Calculations on Ti3NbIr2 in Pmmm with r2SCAN meta-GGA yield a unit cell volume (Z = 1) of 93.48 Å³.
With DFT (PBEsol), we obtain for Lu3O in P63/mcm, #193 a cell volume V (8 atoms) of 166.0 Å³.
With r²SCAN+D3(BJ), we obtain for Sb2S3 in P-3m1, #164 a unit cell volume of 122.4 Å³, a number of atoms in the cell of 5 and a volume per atom of 24.48 Å³.
With DFT (PBEsol), we obtain for Zn3Sb2 in Pn-3m, #224 a unit-cell volume (10 atoms) of 241.9 Å³.
Calculations on CrMn2Pd9 in P4/mmm with r2SCAN meta-GGA yield a conventional cell volume (Z = 1) of 177.8 Å³.
Calculations on K2InF5 in P4/mmm, #123 with PET-MAD-S 1.6 (machine-learned potential) yield a cell volume V of 154.8 Å³, a number of formula units Z of 1 and a volume per atom of 19.35 Å³.
Calculations on Sr2Ca3Pb3 in P63/mcm with r²SCAN+rVV10 yield a unit-cell volume (Z = 2) of 568.2 Å³ and a volume per atom of 35.51 Å³.
Calculations on TlInO2 in Ima2 with r²SCAN+rVV10 yield a volume of the conventional unit cell of 289.3 Å³ and a number of formula units Z of 4.
Calculations on Zr2CoCuGe2 in P3m1 with r2SCAN meta-GGA yield a cell volume V of 96.24 Å³ and a number of formula units Z of 1.
With SevenNet-l3i5 (machine-learned potential), we obtain for PdAg3 in P63/mmc, #194 a unit-cell volume of 138.2 Å³ and a number of formula units Z of 2.
With r²SCAN+rVV10, we obtain for GaAlTeSe2 in Cc a volume of the conventional unit cell (20 atoms) of 533.4 Å³.
Calculations on Ti4MnAg3 in P4/mmm with DFT-LDA (remark: doubtful) yield a unit-cell volume of 120.6 Å³ and a number of atoms in the cell of 8.
With r²SCAN-L, we obtain for Li3LaAs2 in P-3m1, #164 a unit cell volume of 114.6 Å³, a number of formula units Z of 1 and a volume per atom of 19.10 Å³.
With r²SCAN+rVV10, we obtain for Li2TlCa4InO8 in I4mm, #107 a volume of the unit cell of 404.5 Å³, a number of atoms in the cell of 32 and a volume per atom of 12.64 Å³.
With r²SCAN+U, we obtain for Fe2(CO3)3 in R3, #146 a unit cell volume (hexagonal axes, 84 atoms) of 998.8 Å³ and a volume per atom of 11.89 Å³.
With r2SCAN meta-GGA, we obtain for Rb4HIBr2 in P2/m, #10 a volume of the unit cell of 333.4 Å³, a number of formula units Z of 1 and a volume per atom of 41.67 Å³.